| Compound | Space group | Method | Result |
|---|---|---|---|
| Bi2Rh2TiZr | Pm, no. 6 | r2SCAN | shortest Rh–Bi bond length 2.68 Å; shortest Ti–Rh bond length 2.68 Å; shortest Zr–Rh bond length 2.74 Å |
| Ca2InGaTe5 | Cmc21 | r2SCAN+rVV10 | EFG Vzz (In) 1.99 ×10²¹ V/m²; indium electric field gradient (EFG) asymmetry parameter 0.29; modulus of the indium nuclear quadrupole coupling e²Qq/h 37.2 MHz; highest pure quadrupole resonance frequency of indium 6.15 MHz; EFG Vzz (Ga) -1.89 ×10²¹ V/m²; gallium electric field gradient (EFG) asymmetry parameter 0.65 |